With r²SCAN, we obtain for a (001)-oriented surface of Ca₂O₂Sb₂Se₃ in #12 (terminated by a half layer of Se, with Sb beneath, from the bulk band edges) a surface ionization potential of 4.58 eV.
With r²SCAN+rVV10, we obtain for a (203̄)-oriented surface of CdCl₂O₂Pb₂ in #12 (Cl-terminated, with O beneath, from the bulk band edges) a surface ionization potential of 6.40 eV.